Compound  Space group  Case  Functional  Result
C13H14N4O3S  P-1, no. 2  -  r²SCAN+rVV10  average electron effective mass 3.50 mₑ
PdAg2O2  Immm, no. 71  p-type conduction  HSE06 + spin-orbit coupling  Seebeck coefficient at 600 K and a carrier concentration of 1e+18 cm⁻³ 679 μV/K; Seebeck coefficient at 600 K and a carrier concentration of 1e+19 cm⁻³ 481 μV/K; Seebeck coefficient at 600 K and a carrier concentration of 1e+20 cm⁻³ 287 μV/K; Seebeck coefficient at 600 K and a carrier concentration of 1e+21 cm⁻³ 127 μV/K
Cu5Si2  Cmcm, no. 63  -  r²SCAN  3d-projected electron count per Cu site in the occupied bands 9.7; Cu 3d-band center vs. EF (occupied states) -3.60 eV; 3p-projected electron count per Si site in the occupied bands 3.2; Si 3p-band center vs. EF (occupied states) -3.92 eV
Ta2NbW  Fm-3m  -  r²SCAN  reflectivity at 450 nm 49 %; reflectivity at 550 nm 46 %; reflectivity at 633 nm 51 %; reflectivity at 650 nm 53 %